Computed values

With DFT (PBE), we obtain for cubic Li₂S a hole mass (harmonic mean over directions) of 0.727 m_e.